## CaZn<sub>3</sub>V<sub>4</sub>O<sub>12</sub> (No. 2)
r²SCAN + spin-orbit coupling results
spin-only saturation magnetization μ₀M_s: 0.23 T